First-principles data

With r2SCAN meta-GGA, we obtain for La₂InGa₂ in C2/m, monoclinic a unit cell volume (20 atoms) of 530.4 Å³.